First-principles data

When GaAlAsSb (P3m1) is calculated with DFT-LDA, the conventional cell volume is 100.5 Å³ and the number of atoms in the cell is 4.

We ran r2SCAN meta-GGA on RbCo<sub>2</sub>F<sub>7</sub> (I4<sub>1</sub>/amd) and found that its conventional cell volume (40 atoms) is 552.4 Å³.

We ran AM05 on CaMgAu2 (P4/mmm) and found that its unit cell volume is 81.50 Å³ and its number of formula units Z is 1.

We ran r2SCAN+rVV10 on V<sub>2</sub>S<sub>3</sub> (P2<sub>1</sub>/m) and found that its unit cell volume is 169.6 Å³, its number of formula units Z is 2 and its volume per atom is 16.96 Å³.

When Ge<sub>2</sub>SbGaTe<sub>5</sub> (P3m1) is calculated with rev-vdW-DF2, the unit cell volume (9 atoms) is 255.5 Å³ and the volume per atom is 28.39 Å³.

When Ni<sub>5</sub>Sb (Cmmm) is calculated with r2SCAN+rVV10, the conventional cell volume (Z = 2) is 140.3 Å³.

When Cd<sub>2</sub>HfSiN<sub>4</sub> (Pc) is calculated with DFT (PBE), the unit-cell volume is 224.0 Å³ and the number of formula units Z is 2.

We ran SCAN on CsAu3Te2 (P-3m1) and found that its conventional cell volume (6 atoms) is 209.9 Å³.

When CsAu (Cmcm) is calculated with r2SCAN meta-GGA, the unit-cell volume (8 atoms) is 321.8 Å³.

We ran r2SCAN meta-GGA on Cr3NiGe4 (R3) and found that its cell volume (hexagonal axes) is 334.8 Å³ and its number of formula units Z is 3.

We ran r2SCAN meta-GGA on orthorhombic Cd2NaKP2 (#58) and found that its conventional cell volume is 306.2 Å³, its number of atoms in the cell is 12 and its volume per atom is 25.52 Å³.

We ran HSE06 hybrid DFT on K<sub>2</sub>GeBr<sub>4</sub> (C2/m) and found that its cell volume V is 464.0 Å³ and its number of atoms in the cell is 14.

When Ba<sub>2</sub>TaVN<sub>6</sub> (Amm2) is calculated with r2SCAN meta-GGA, the volume of the unit cell (Z = 2) is 333.9 Å³.

When Mg3Rh3Pb (R-3m) is calculated with r2SCAN meta-GGA, the volume of the conventional unit cell (hexagonal axes, 21 atoms) is 369.6 Å³.

We ran SevenNet-0 (machine-learned potential) on TaCo<sub>6</sub>Al (P4/mmm) and found that its unit cell volume is 93.58 Å³, its number of atoms in the cell is 8 and its volume per atom is 11.70 Å³.

We ran r2SCAN meta-GGA on Ir<sub>2</sub>MnSi (I4/mmm) and found that its cell volume V (8 atoms) is 107.0 Å³ and its volume per atom is 13.37 Å³.

When SrPd<sub>2</sub>Ge<sub>2</sub> (I4/mmm) is calculated with r2SCAN meta-GGA, the cell volume is 199.1 Å³ and the number of atoms in the cell is 10.

When Hf<sub>2</sub>Au<sub>2</sub>In (P4<sub>2</sub>/mnm) is calculated with SOGGA11, the unit cell volume (Z = 4) is 406.3 Å³.

We ran r2SCAN-L on InGaN2 (R-3m) and found that its unit cell volume (hexagonal axes) is 133.7 Å³ and its number of formula units Z is 3.

We ran r2SCAN meta-GGA on La4OsBr4 (C2/c) and found that its conventional cell volume (36 atoms) is 1220 Å³ and its volume per atom is 33.89 Å³.

When NaLi<sub>7</sub>O<sub>4</sub> (R-3m) is calculated with MACE-MPA-0 (machine-learned potential), the cell volume V (hexagonal axes) is 494.9 Å³ and the number of formula units Z is 3.

We ran r2SCAN+rVV10 on θ-Al<sub>2</sub>O<sub>3</sub> and found that its cell volume (20 atoms) is 186.2 Å³ and its volume per atom is 9.310 Å³.

When W<sub>3</sub>MoGe<sub>3</sub>Si<sub>5</sub> (Cm) is calculated with CHGNet 0.3.0 (machine-learned potential), the unit cell volume is 348.2 Å³ and the number of formula units Z is 2.

We ran r2SCAN meta-GGA on Ni3In2Al2 (I4/mmm) and found that its volume of the unit cell is 204.3 Å³ and its number of formula units Z is 2.